DFT results

r2SCAN+rVV10 run on Fr2RbYCl6 (Fm-3m) finished: maximum chlorine nuclear quadrupole resonance (NQR) frequency = 1.92 MHz
r2SCAN meta-GGA run on ordered SrHf0.5Zr0.5O3 (#225) finished: maximum oxygen nuclear quadrupole resonance (NQR) frequency = 0.358 MHz